First-principles data

formula	space group	functional	result
Er(SeO₃)F	P2₁/c	r2SCAN	effective mass of holes at 11° to the ab-plane normal 1.5 m₀; hole effective mass along [010] 7.2 m₀; hole effective mass m_h* at 11° from [100] 9.5 m₀
Ag₃IrF₇	Cm	r2SCAN	hole effective mass along [010] 2.9 m₀; hole effective mass m_h* at 13° from [001] 3.3 m₀; m_h at 13° to the (100) plane normal 13 m₀
Ba(OH)₂·3H₂O	Pnma	r²SCAN+rVV10	effective hole mass along the crystallographic c axis 7.7 m₀; hole effective mass along [010] 9.8 m₀; hole mass along the a-axis 14 m₀
Na₂Bi(AsO₄)(CO₃)	P2₁/m	r2SCAN	hole effective mass along [010] 0.63 m₀; hole effective mass m_h* at 4° from [100] 5.8 m₀; effective mass of holes at 4° to the ab-plane normal 26 m₀
NiInPuO₆	P3̄1c	r²SCAN+U	basal-plane hole effective mass 10 m₀; effective hole mass along the crystallographic c axis 26 m₀
MgPo(BO3)2	R-3	r2SCAN	basal-plane hole effective mass 1.9 m₀; effective hole mass along the crystallographic c axis 6.7 m₀
NaMnSeS	Pmmn	r2SCAN	hole effective mass along [010] 0.27 m₀; hole mass along the a-axis 1.1 m₀; effective hole mass along the crystallographic c axis 5.2 m₀
LiCrZrS₄	Imma	r2SCAN	hole mass along the a-axis 1.8 m₀; effective hole mass along the crystallographic c axis 2.4 m₀; hole effective mass along [010] 3.1 m₀
LiMnFeF₆	P321	r²SCAN+U	basal-plane hole effective mass 3.8 m₀; effective hole mass along the crystallographic c axis 2.8 m₀
C5H9NO3S	P-1	r²SCAN+rVV10	effective mass of holes normal to the (010) plane 8.2 m₀; hole effective mass m_h* at 19° from [100] 9.3 m₀; effective mass of holes at 19° to the ab-plane normal 20 m₀
KPbBiBr₆	P3̄1c	r²SCAN+rVV10	basal-plane hole effective mass 10 m₀; effective hole mass along the crystallographic c axis 2.5 m₀
Tl₂NiCl₅	P4/mmm	r²SCAN+U+rVV10	basal-plane hole effective mass 1.1 m₀; effective hole mass along the crystallographic c axis 4.5 m₀
TlNiRhCl₆	P312	r²SCAN+U+rVV10	basal-plane hole effective mass 4.8 m₀; effective hole mass along the crystallographic c axis 3.2 m₀
Na₃Ce₂AgSe₆	C2/m	r²SCAN+rVV10	hole effective mass at 5° from [101] 2.0 m₀; hole effective mass along [010] 5.3 m₀; hole effective mass at 6° from [101̄] 6.9 m₀
Y3GaS6	Cmc21	r2SCAN	hole mass along the a-axis 0.48 m₀; effective hole mass along the crystallographic c axis 0.86 m₀; hole effective mass along [010] 29 m₀
K2Ag2NpSe4	C2/m	r²SCAN+rVV10	hole effective mass along [010] 0.41 m₀; hole effective mass m_h* at 6° from [100] 3.4 m₀; effective mass of holes at 6° to the ab-plane normal 14 m₀
C₃H₁₀Cl₂N₂Pd	Pbcm	r²SCAN+rVV10	hole effective mass along [010] 0.52 m₀; hole mass along the a-axis 33 m₀
Cr2PaSbO8	I-4m2	r²SCAN+U	basal-plane hole effective mass 1.5 m₀; effective hole mass along the crystallographic c axis 1.2 m₀
ordered ZrI₁.₅Cl₁.₅	P6̄2m	r²SCAN+rVV10	basal-plane hole effective mass 33 m₀; effective hole mass along the crystallographic c axis 0.10 m₀
Zn₂InAsO₆	C2/c	r2SCAN	hole effective mass at 6° from [101̄] 2.7 m₀; hole effective mass along [010] 3.7 m₀; effective mass of holes at 22° to the ab-plane normal 5.2 m₀
Cs2PtC2	P-3m1	r2SCAN	basal-plane hole effective mass 19 m₀; effective hole mass along the crystallographic c axis 0.16 m₀
FrYTe₂	R3̄m	r²SCAN+rVV10	basal-plane hole effective mass 0.40 m₀; effective hole mass along the crystallographic c axis 3.6 m₀
Al₂AmSe₄	Cccm	r²SCAN+rVV10	effective hole mass along the crystallographic c axis 11 m₀; hole effective mass along [010] 12 m₀; hole mass along the a-axis 27 m₀
Cu2MgI4	P-42m	r²SCAN+rVV10	basal-plane hole effective mass 1.3 m₀; effective hole mass along the crystallographic c axis 2.3 m₀